Simulation summary

Q: What does r²SCAN give for cubic ordered Ba0.5Sr0.25Ca0.25 [F-43m, cubic]?
A: The energy above hull is 23 meV/atom, the cohesive energy is 1.98 eV/atom, the states at Fermi level is 0.81 per eV per atom, the unenhanced Sommerfeld coefficient is 1.91 mJ/(mol K²) and the density is 2.98 g/cm³.

Task: estimate the r²SCAN result for tetragonal Np2Se5 [P42/nmc, tetragonal].
Answer: energy above hull 13 meV/atom, cohesive energy 4.49 eV/atom, states at Fermi level 0.67 per eV per atom, unenhanced Sommerfeld coefficient 11.06 mJ/(mol K²), density 8.77 g/cm³ and formation energy with spin-orbit coupling -1.404 eV/atom

Q: What does r²SCAN give for trigonal N3Sc2Zr [P-3m1, trigonal]?
A: The energy above hull is 11 meV/atom, the cohesive energy is 6.82 eV/atom, the states at Fermi level is 0.16 per eV per atom, the unenhanced Sommerfeld coefficient is 2.34 mJ/(mol K²) and the density is 5.33 g/cm³.

Task: estimate the r2SCAN+rVV10 result for tetragonal ordered Hg0.8Cd0.2Se [I-4m2, tetragonal].
Answer: energy above hull 22 meV/atom, cohesive energy 2.11 eV/atom, states at Fermi level 0.004 per eV per atom, unenhanced Sommerfeld coefficient 0.02 mJ/(mol K²), density 7.53 g/cm³ and formation energy with spin-orbit coupling -0.337 eV/atom

Task: estimate the r2SCAN+rVV10 result for Na3Sr2YbBiAs2 [Amm2].
Answer: energy above hull 76 meV/atom, cohesive energy 2.98 eV/atom, states at Fermi level 0.10 per eV per atom, unenhanced Sommerfeld coefficient 2.07 mJ/(mol K²), density 5.23 g/cm³ and formation energy with spin-orbit coupling -0.941 eV/atom

Q: What does r²SCAN give for tetragonal B2Co5Mn2Sn [P4/mbm, tetragonal]?
A: The energy above hull is 82 meV/atom, the cohesive energy is 4.72 eV/atom, the states at Fermi level is 0.49 per eV per atom, the unenhanced Sommerfeld coefficient is 11.6 mJ/(mol K²), the density is 8.29 g/cm³ and the formation energy with spin-orbit coupling is -0.144 eV/atom.

Q: What does r2SCAN+rVV10 give for tetragonal Ba2Bi5Ni [I4mm, tetragonal]?
A: The energy above hull is 137 meV/atom, the cohesive energy is 3.24 eV/atom, the states at Fermi level is 0.46 per eV per atom, the unenhanced Sommerfeld coefficient is 8.64 mJ/(mol K²), the density is 8.47 g/cm³ and the formation energy with spin-orbit coupling is -0.484 eV/atom.

Task: estimate the r2SCAN+rVV10 result for orthorhombic As2I2Rb5 [Cmce, orthorhombic].
Answer: energy above hull 14 meV/atom, cohesive energy 2.51 eV/atom, states at Fermi level 0.63 per eV per atom, unenhanced Sommerfeld coefficient 13.23 mJ/(mol K²), density 3.75 g/cm³ and formation energy with spin-orbit coupling -1.036 eV/atom

Q: What does r2SCAN+rVV10 give for monoclinic SbSe2SiY4 [P2/m, monoclinic]?
A: The energy above hull is 39 meV/atom, the cohesive energy is 5.44 eV/atom, the states at Fermi level is 0.23 per eV per atom, the unenhanced Sommerfeld coefficient is 4.32 mJ/(mol K²), the density is 5.36 g/cm³ and the formation energy with spin-orbit coupling is -1.643 eV/atom.

Task: estimate the r2SCAN+rVV10 result for Na8PaO6 [R-3].
Answer: energy above hull 50 meV/atom, cohesive energy 4.21 eV/atom, states at Fermi level 0.09 per eV per atom, unenhanced Sommerfeld coefficient 3.3 mJ/(mol K²), density 3.08 g/cm³ and formation energy with spin-orbit coupling -2.013 eV/atom

Q: What does r2SCAN+rVV10 give for tetragonal AuBa2Pt3Sb4 [P-4m2, tetragonal]?
A: The energy above hull is 18 meV/atom, the cohesive energy is 4.63 eV/atom, the states at Fermi level is 0.49 per eV per atom, the unenhanced Sommerfeld coefficient is 11.4 mJ/(mol K²), the density is 10.5 g/cm³ and the formation energy with spin-orbit coupling is -0.827 eV/atom.

Task: estimate the r²SCAN result for Mg3Zn9Al2 [Immm].
Answer: energy above hull 73 meV/atom, cohesive energy 1.86 eV/atom, states at Fermi level 0.28 per eV per atom, unenhanced Sommerfeld coefficient 9.2 mJ/(mol K²) and density 5.14 g/cm³